Computed values

(110)-oriented BaLa2PtO5 surface in P4/mbm, outermost layer La, subsurface a half layer of Ba2O2 and 2 O, from the bulk band edges | HSE06 (remark: The ionisation energy lies outside the usual range, so it may be wrong) | surface electron affinity: -1.50 eV
(001)-oriented Cu(O2)F3 surface in P2/m, outermost layer F, subsurface CuF, from the bulk band edges | r2SCAN+rVV10 | surface electron affinity: 8.35 eV
(110)-oriented cubic In2Ge2O7 surface, outermost layer a half layer of O, subsurface a half layer of InGe, a half layer of O and InGeO3, from the bulk band edges | HSE06 | surface electron affinity: 4.78 eV
(102)-oriented HoBi2O4Br surface in P4/mmm, outermost layer O, subsurface O and Bi, from the bulk band edges | HSE06 (remark: 4f levels left out) | surface electron affinity: 4.00 eV
(10-1)-oriented ScAs3S6 surface in P2_1/m, outermost layer As, subsurface S and S, from the bulk band edges | r2SCAN+rVV10 | surface electron affinity: 4.39 eV
Ca3Si2P4 in P21/c, (010) surface, ending in Ca2P over P, from the bulk band edges | HSE06 | surface electron affinity: 3.12 eV
In4PSb3 in R3m, (11-20) surface, 11.2 Å film | HSE06 | surface electron affinity: 3.90 eV
HgTeCl in P-1, 2D sheet, number of layers: 1 | mBEEF | surface electron affinity: 4.31 eV
YGaO3 in C2/c, (001) surface, ending in O over O and O, from the bulk band edges | HSE06 | surface electron affinity: 1.91 eV
(01-12)-oriented CeSc3(BO3)4 surface in R32, outermost layer a half layer of O, subsurface ScB, a half layer of O and O, from the bulk band edges | HSE06 | surface electron affinity: 1.09 eV
(110)-oriented GaTaF6 surface in Fm-3m, outermost layer 2 F, subsurface GaTaF2, from the bulk band edges | r²SCAN | surface electron affinity: 3.57 eV
(111)-oriented Hg2GeO4 surface in Fddd, outermost layer Hg, subsurface O, from the bulk band edges | HSE06 | surface electron affinity: 4.54 eV
(100)-oriented Cd2TeSe surface in P-4m2, outermost layer CdTe, subsurface CdSe, from the bulk band edges | HSE06 | surface electron affinity: 4.58 eV
(100)-oriented In3Al2P5 surface in C2, thickness t = 9.0 Å | r²SCAN | surface electron affinity: 4.47 eV
(101)-oriented Tm(SeO3)Cl surface in Pnma, outermost layer O (out of SeO), subsurface Se (out of SeO) and Cl, from the bulk band edges | r²SCAN (remark: 4f levels left out) | surface electron affinity: 3.05 eV
(110)-oriented chalcopyrite-type ZnGeP2 surface, outermost layer ZnGeP2, subsurface ZnGeP2, from the bulk band edges | r²SCAN | surface electron affinity: 3.99 eV [measured: ZnGeP2 (I-42d): surface electron affinity 3.5 eV]